Computed values

Calculations on BaPd2Zn2 in #139 with r2SCAN yield a unit cell volume (Z = 2) of 212.2 Å³. With r2SCAN, we obtain for GeSi2O6 in #21 a unit cell volume of 260.7 Å³, a number of formula units Z of 2 and a volume per atom of 14.48 Å³. Calculations on ordered Cs2K0.5Li0.5GaF6 in #166 with r2SCAN yield a unit cell volume (hexagonal axes) of 1054 Å³ and a number of atoms in the cell of 60. Calculations on ordered Cs0.5K0.5CdAs0.75P0.25 in #8 with r2SCAN yield a unit cell volume of 765.5 Å³, a number of atoms in the cell of 24 and a volume per atom of 31.90 Å³.